## HgGa$_2$Se$_2$Te$_2$ (C2)
HSE06 results
unit cell volume (14 atoms): 413.4 Å³
volume per atom: 29.53 Å³

## GeCO4 (F-43m)
PBE results
conventional cell volume: 371.3 Å³
number of formula units Z: 4

## Sr2Y2N3 (R-3m)
r2SCAN results
cell volume (hexagonal axes): 419.8 Å³
number of atoms in the cell: 21

## VMn$_2$Ga (I4/mmm)
SevenNet-0 (machine-learned potential) results
unit cell volume: 98.77 Å³
number of formula units Z: 2

## InAlPAs (P$\bar{4}$m2)
LDA results
unit cell volume: 188.2 Å³
number of formula units Z: 2

## LuMoO$_4$ (C2/c)
r²SCAN+U results
unit-cell volume: 281.8 Å³
number of formula units Z: 4

## BaCaS$_2$ (P6$_3$/mmc)
r²SCAN+D3(BJ)-ATM results
conventional cell volume (8 atoms): 217.1 Å³
volume per atom: 27.14 Å³

## NbGe$_2$ (niobium digermanide) (I4/mmm)
PBE results
volume of the unit cell (Z = 2): 100.9 Å³

## sulvanite Cu$_3$VS$_4$
HSEsol results
volume of the unit cell (Z = 1): 155.0 Å³

## NaAgIn$_2$S$_4$ (I$\bar{4}$)
r²SCAN+rVV10 results
unit cell volume: 403.5 Å³
number of formula units Z: 2

## NbMo$_3$Se$_7$Te (P3m1)
GFN1-xTB (tight binding) results
volume of the unit cell: 231.1 Å³
number of atoms in the cell: 12

## Ir$_2$AuZn$_3$ (P4/mmm)
PBEsol results
cell volume: 83.72 Å³
number of formula units Z: 1

## Li$_3$BiZn$_2$O$_6$ (C2/m)
HSE06 results
unit cell volume: 241.0 Å³
number of formula units Z: 2

## Zr$_5$Sn$_3$C (P6$_3$/mcm)
r2SCAN results
cell volume V: 364.3 Å³
number of formula units Z: 2
volume per atom: 20.24 Å³

## CsHSe (I4mm)
vdW-DF2 results
cell volume V (6 atoms): 215.5 Å³
volume per atom: 35.92 Å³

## paraguanajuatite (bismuth selenide)
PET-OMat-S+D3(BJ) (machine-learned potential) results
unit cell volume (hexagonal axes): 425.2 Å³
number of formula units Z: 3

## WNbS4 (P-6m2)
PBE+D3(BJ) results
volume of the conventional unit cell: 107.9 Å³
number of formula units Z: 1

## Mn$_2$RhIn (F$\bar{4}$3m)
mBEEF results
remark: not the ground state
unit cell volume: 253.6 Å³
number of formula units Z: 4

## NiPtAg$_2$Cu$_4$ (P4/mmm)
PET-OMAD-S (machine-learned potential) results
cell volume: 208.0 Å³
number of atoms in the cell: 16
volume per atom: 13.00 Å³

## Mg$_3$Se$_2$S (Imm2)
PBE results
volume of the conventional unit cell: 306.5 Å³
number of atoms in the cell: 12
volume per atom: 25.54 Å³

## PbHgS$_2$ (R$\bar{3}$m)
LDA results
conventional cell volume (hexagonal axes): 266.0 Å³
number of formula units Z: 3

## RuCuAl$_2$ (Cmme)
PBE results
volume of the conventional unit cell: 216.6 Å³
number of formula units Z: 4

## B2 YCu
PET-OMAD-S (machine-learned potential) results
unit cell volume: 40.14 Å³
number of formula units Z: 1
volume per atom: 20.07 Å³

## Ta$_6$CrOsRu$_4$ (Immm)
PET-OMat-S (machine-learned potential) results
cell volume V (Z = 2): 379.2 Å³

## Cu$_3$TaSSe$_3$ (R3m)
r2SCAN results
unit cell volume (hexagonal axes, 24 atoms): 533.3 Å³

## Ca$_3$Cm$_2$Sb$_3$O$_{14}$ (P$\bar{1}$)
r2SCAN results
volume of the conventional unit cell: 290.6 Å³
number of atoms in the cell: 22
volume per atom: 13.21 Å³

## IrCuS$_4$ (Cmmm)
r²SCAN+rVV10 results
unit cell volume (12 atoms): 211.1 Å³

## RuTaO$_4$ (I4$_1$md)
SevenNet-l3i5 (machine-learned potential) results
unit cell volume: 277.9 Å³
number of atoms in the cell: 24

## YAlN$_2$ (Pna2$_1$)
HSE06 results
cell volume: 218.2 Å³
number of formula units Z: 4
volume per atom: 13.64 Å³

## PbLaFeSnO6 (Pc)
CAM-B3LYP results
remark: not the ground state
unit cell volume (Z = 2): 258.5 Å³

## K$_2$LiLaBi$_2$ (P$\bar{4}$m2)
r2SCAN results
unit cell volume (Z = 1): 232.3 Å³

## CaSO$_4$ (calcium sulfate) (Cmcm)
r2SCAN results
cell volume: 331.7 Å³
number of formula units Z: 4